DFT results

| Compound | Symmetry | Method | Result |
|---|---|---|---|
| In2SeCl4 | I4/mmm | r2SCAN | unit cell volume 434.7 Å³; number of formula units Z 2 |
| AuInTe2 | I-42m | HSE06 | unit cell volume (16 atoms) 567.7 Å³ |
| In2Ga2STe3 | R3m | SevenNet-l3i5 (machine-learned potential) | unit cell volume (hexagonal axes) 643.0 Å³; number of formula units Z 3 |
| molybdenum | - | PBEsol | unit cell volume (2 atoms) 30.67 Å³ |
| Ti2In5 | P4/mbm | r²SCAN+rVV10 | unit cell volume 298.2 Å³; number of atoms in the cell 14 |
| SrSeO4 | I41/a | PBEsol | unit cell volume (24 atoms) 330.4 Å³ |
| ScHf2Tl2N2 | P-3m1 | r2SCAN | unit cell volume 118.0 Å³; number of atoms in the cell 7 |
| cubic lithium iodide | - | PBE+D3 | unit cell volume 211.8 Å³; number of atoms in the cell 8 |
| SbTeBr | P3m1 | rVV10 | unit cell volume 101.6 Å³; number of atoms in the cell 3 |
| AgAu4Sn | C2 | r2SCAN | unit cell volume 220.3 Å³; number of atoms in the cell 12 |
| YGa2AlN4 | P3m1 | PET-OMAD-S (machine-learned potential) | unit cell volume (Z = 1) 101.2 Å³ |
| Ti4Mo | I4/m | PBEsol | unit cell volume 162.2 Å³; number of formula units Z 2 |
| CrPt2Ga | P4/mmm | PBEsol | unit cell volume 57.71 Å³; number of formula units Z 1; volume per atom 14.43 Å³ |
| Y3ScHf4Ag4 | Cm | PBEsol | unit cell volume (Z = 2) 522.1 Å³ |
| CaNiCuSi2 | I-4m2 | r2SCAN | unit cell volume 155.5 Å³; number of atoms in the cell 10 |
| BiGa3N4 | Pmm2 | PET-OMat-S (machine-learned potential) | unit cell volume (Z = 1) 110.0 Å³ |
| Ga3BN4 | P-43m | LDA | unit cell volume 78.52 Å³; number of formula units Z 1 |
| Tl2DyScS4 | P2/m | r2SCAN | unit cell volume 197.8 Å³; number of formula units Z 1; volume per atom 24.72 Å³ |
| CaMgAg4Au | I-4m2 | BEEF-vdW | unit cell volume (Z = 2) 294.7 Å³ |
| Cd2SnS4 | I-4 | r2SCAN | unit cell volume (14 atoms) 361.3 Å³ |
| C7H8N4S | P2_1 | r²SCAN+D3(BJ) | unit cell volume (Z = 2) 398.9 Å³; volume per atom 9.972 Å³ |
| LaNiNH | P4_2/mmc | r2SCAN | unit cell volume 100.9 Å³; number of formula units Z 2 |
| magnesium antimonide | P-3m1 | PW91 | unit cell volume (5 atoms) 135.1 Å³; volume per atom 27.02 Å³ |
| PbHg2F6 | Immm | r2SCAN | unit cell volume 272.5 Å³; number of atoms in the cell 18 |